According to LDA, Sn4SiGe3O16 (Imm2, no. 44) (remark: doubtful: it includes the strain energy of another functional's geometry) has an energy of mixing from SnGeO4 and SnSiO4 in the Immm structure of 4.327 meV/atom.